Task: estimate the DFT-HSE06 result for Cs5CI4 (P-1).
Answer: theoretical band gap 3.53 eV

Task: estimate the DFT-HSE06 result for CdMnSe2 (P3m1).
Answer: theoretical band gap 2.31 eV

Task: estimate the DFT-r2SCAN result for CsRbIrF6 (P312).
Answer: theoretical band gap 0.57 eV

Q: What does HSEsol give for YFe2Si2 (I4/mmm)?
A: The theoretical band gap is 0.00 eV.